DFT results

Crystal & Space group & System & Theory & Result \\
\hline
BiZnNa & No. 129 & - & r²SCAN+rVV10 & planar-surface α_s 57 %; Q_LSP (−ε′/ε″) at 250 nm 0.74; ratio of the second-largest to the largest principal plasma energy 1 \\
Ni4P3S5 & No. 146 & - & r²SCAN & planar-surface α_s 53 %; visible light transmittance of a film 200 nm thick 0.0 %; R at 633 nm 40 %; Q_LSP (−ε′/ε″) at 633 nm 0.00; reflectivity difference ΔR between polarisations at λ = 633 nm 7 points \\
C49 zirconium disilicide & - & - & r²SCAN+rVV10 & planar-surface α_s 46 %; Q_LSP (−ε′/ε″) at 633 nm 0.00; R at 633 nm 53 % \\
Mg2TiNiH6 & P4/mmm & - & r²SCAN+rVV10 & planar-surface α_s 52 %; Q_LSP (−ε′/ε″) at 1064 nm 0.03; R at 1064 nm 55 %; visible light transmittance of a film 10 nm thick 52 %; reflectivity difference ΔR between polarisations at λ = 1064 nm 32 points \\
MgCu2-type Pt2Y & - & - & r²SCAN & planar-surface α_s 40 %; Q_LSP (−ε′/ε″) at 633 nm 0.00; R at 633 nm 59 %; visible light transmittance of a film 10 nm thick 12 %; reflectivity difference ΔR between polarisations at λ = 633 nm 0 points; ratio of the second-largest to the largest principal plasma energy 1 \\
In2Mg2Ba & No. 139 & - & r²SCAN & planar-surface α_s 43 %; Q_LSP (−ε′/ε″) at 300 nm 0.85; R at 300 nm 59 %; visible light transmittance of a film 10 nm thick 30 %; reflectivity difference ΔR between polarisations at λ = 300 nm 9 points; ratio of the second-largest to the largest principal plasma energy 0.81 \\
CdBaSbP & No. 129 & - & r²SCAN+rVV10 & planar-surface α_s 55 %; Q_LSP (−ε′/ε″) at 633 nm 0.00; R at 633 nm 26 % \\
1T-tantalum disulfide & - & - & r²SCAN & planar-surface α_s 55 %; Q_LSP (−ε′/ε″) at 633 nm 0.16; R at 633 nm 45 %; visible light transmittance of a film 10 nm thick 58 % \\
Nb7BaO9 & No. 123 & - & r²SCAN & planar-surface α_s 53 %; visible light transmittance of a film 200 nm thick 0.0 %; ratio of the second-largest to the largest principal plasma energy 1 \\
Zr5Rb2Se6S2 & No. 164 & - & r²SCAN & planar-surface α_s 55 %; Q_LSP (−ε′/ε″) at 633 nm 0.38; R at 633 nm 42 %; visible light transmittance of a film 10 nm thick 59 %; reflectivity difference ΔR between polarisations at λ = 633 nm 38 points; ratio of the second-largest to the largest principal plasma energy 1 \\
LiCuGa & P63/mmc & - & r²SCAN & planar-surface α_s 21 %; Q_LSP (−ε′/ε″) at 250 nm 1.10; R at 250 nm 63 %; visible light transmittance of a film 10 nm thick 37 %; reflectivity difference ΔR between polarisations at λ = 250 nm 8 points; ratio of the second-largest to the largest principal plasma energy 0.91 \\
cubic perovskite MoPbO3 & - & - & r²SCAN & planar-surface α_s 60 %; visible light transmittance of a film 200 nm thick 0.0 % \\
Cu6BaP2 & No. 123 & - & r²SCAN & planar-surface α_s 50 %; Q_LSP (−ε′/ε″) at 633 nm 0.00; R at 633 nm 46 %; visible light transmittance of a film 10 nm thick 36 %; reflectivity difference ΔR between polarisations at λ = 633 nm 23 points; ratio of the second-largest to the largest principal plasma energy 1 \\
InCdMgLi & No. 119 & - & r²SCAN & planar-surface α_s 17 %; Q_LSP (−ε′/ε″) at 250 nm 2.20; R at 250 nm 73 %; visible light transmittance of a film 10 nm thick 27 %; reflectivity difference ΔR between polarisations at λ = 250 nm 3 points; ratio of the second-largest to the largest principal plasma energy 1 \\
Th2GaN2 & No. 129 & - & r²SCAN+rVV10 & planar-surface α_s 43 %; Q_LSP (−ε′/ε″) at 633 nm 0.66; R at 633 nm 59 %; visible light transmittance of a film 10 nm thick 57 %; reflectivity difference ΔR between polarisations at λ = 633 nm 17 points \\
PdMgSr & No. 129 & - & r²SCAN & planar-surface α_s 32 %; Q_LSP (−ε′/ε″) at 800 nm 1.09; R at 800 nm 76 %; visible light transmittance of a film 10 nm thick 46 %; reflectivity difference ΔR between polarisations at λ = 800 nm 2 points; ratio of the second-largest to the largest principal plasma energy 1 \\
Ga2PtZr2 & No. 127 & - & r²SCAN & planar-surface α_s 49 %; Q_LSP (−ε′/ε″) at 633 nm 0.00; R at 633 nm 48 %; visible light transmittance of a film 10 nm thick 20 % \\
Bi2SrLiI & No. 129 & - & r²SCAN+rVV10 & planar-surface α_s 35 %; Q_LSP (−ε′/ε″) at 633 nm 3.69; R at 633 nm 69 %; visible light transmittance of a film 10 nm thick 81 %; reflectivity difference ΔR between polarisations at λ = 633 nm 70 points \\
YAsS & No. 129 & - & r²SCAN & planar-surface α_s 45 %; Q_LSP (−ε′/ε″) at 633 nm 0.55; R at 633 nm 59 % \\
SnBiTe & No. 156 & - & r²SCAN+rVV10 & planar-surface α_s 10 %; Q_LSP (−ε′/ε″) at 633 nm 4.31; R at 633 nm 92 %; visible light transmittance of a film 10 nm thick 28 %; reflectivity difference ΔR between polarisations at λ = 633 nm 1 points \\
CaGaSn & Pnma & - & r²SCAN & planar-surface α_s 41 %; Q_LSP (−ε′/ε″) at 350 nm 0.56; R at 350 nm 61 %; visible light transmittance of a film 10 nm thick 20 %; reflectivity difference ΔR between polarisations at λ = 350 nm 11 points; ratio of the second-largest to the largest principal plasma energy 0.89 \\
YB5C & No. 99 & wavelength: 633, thickness: 10 & PBEsol & planar-surface α_s 39 %; visible light transmittance of a film 10 nm thick 54 %; hyperbolic bandwidth 0.00 eV; reflectivity difference ΔR between polarisations at λ = 633 nm 30 points \\
CaPt2 & P63/mmc & - & r²SCAN & planar-surface α_s 41 %; Q_LSP (−ε′/ε″) at 633 nm 0.27; R at 633 nm 59 %; visible light transmittance of a film 10 nm thick 27 % \\
Nb4C3 & No. 221 & - & r²SCAN & planar-surface α_s 43 %; Q_LSP (−ε′/ε″) at 633 nm 0.00; R at 633 nm 47 %; visible light transmittance of a film 10 nm thick 25 %; reflectivity difference ΔR between polarisations at λ = 633 nm 0 points; ratio of the second-largest to the largest principal plasma energy 1 \\
AlSrGe & No. 187 & - & r²SCAN & planar-surface α_s 57 %; Q_LSP (−ε′/ε″) at 532 nm 0.00; R at 532 nm 41 %; visible light transmittance of a film 10 nm thick 36 %; reflectivity difference ΔR between polarisations at λ = 532 nm 10 points \\
MoBa3N3 & No. 176 & wavelength: 633, thickness: 10 & r²SCAN+rVV10 & planar-surface α_s 75 %; visible light transmittance of a film 10 nm thick 60 %; hyperbolic bandwidth 0.28 eV; reflectivity difference ΔR between polarisations at λ = 633 nm 2 points \\
Be16UC9 & No. 166 & wavelength: 633, thickness: 10 & r²SCAN & planar-surface α_s 68 %; visible light transmittance of a film 10 nm thick 57 %; hyperbolic bandwidth 0.00 eV; reflectivity difference ΔR between polarisations at λ = 633 nm 3 points \\
D022 Pd3Nb & No. 139 & - & r²SCAN & planar-surface α_s 43 %; Q_LSP (−ε′/ε″) at 633 nm 0.00; R at 633 nm 56 %; visible light transmittance of a film 10 nm thick 14 %; reflectivity difference ΔR between polarisations at λ = 633 nm 1 points; ratio of the second-largest to the largest principal plasma energy 1 \\
MgZn2-type Mg2Ba & - & - & r²SCAN & planar-surface α_s 32 %; Q_LSP (−ε′/ε″) at 555 nm 1.00; R at 555 nm 67 %; visible light transmittance of a film 10 nm thick 39 %; reflectivity difference ΔR between polarisations at λ = 555 nm 5 points \\
NaCl-type thorium monoantimonide & - & - & r²SCAN & planar-surface α_s 56 %; Q_LSP (−ε′/ε″) at 800 nm 0.00; R at 800 nm 25 %; visible light transmittance of a film 10 nm thick 51 % \\
IrAgO3 & No. 63 & - & r²SCAN & planar-surface α_s 63 %; Q_LSP (−ε′/ε″) at 633 nm 0.00; R at 633 nm 32 %; visible light transmittance of a film 10 nm thick 63 % \\
Zn2Ca3 & No. 127 & - & r²SCAN & planar-surface α_s 23 %; Q_LSP (−ε′/ε″) at 633 nm 1.57; R at 633 nm 76 %; visible light transmittance of a film 10 nm thick 48 % \\